Simulation summary

Task: estimate the r²SCAN with HSE06 band edges result for N on O's site in Ba3(BO3)As (P63/mmc) (in the growth that favours it most) (remark: further charges may be stable).
Answer: formation energy with Fermi level at valence band top (charge 0) 1.34 eV and formation energy with Fermi level at valence band top (charge -1) 1.98 eV

Task: estimate the r²SCAN+rVV10 with HSE06 band edges result for a Cr<sub>Sr</sub> center in rock-salt strontium sulphide (Fm-3m) (in the growth that favours it most).
Answer: formation energy with Fermi level at valence band top (charge +3) 0.70 eV, formation energy with Fermi level at valence band top (charge +1) -0.28 eV, formation energy with Fermi level at valence band top (charge 0) 1.39 eV and formation energy with Fermi level at valence band top (charge -1) 4.16 eV

Task: estimate the r²SCAN+rVV10 with HSE06 band edges result for interstitial Sb in Al2SbAs (P-4m2) (in the growth that favours it most).
Answer: formation energy with Fermi level at valence band top (charge +3) 2.35 eV, formation energy with Fermi level at valence band top (charge +2) 2.58 eV and formation energy with Fermi level at valence band top (charge 0) 3.40 eV

Task: estimate the r²SCAN+rVV10 with HSE06 band edges result for a H<sub>i</sub> center in Sb<sub>2</sub>Te<sub>2</sub>S (R-3m) (in the growth that favours it most).
Answer: formation energy with Fermi level at valence band top (charge +1) 1.29 eV, formation energy with Fermi level at valence band top (charge 0) 1.75 eV and formation energy with Fermi level at valence band top (charge -1) 2.29 eV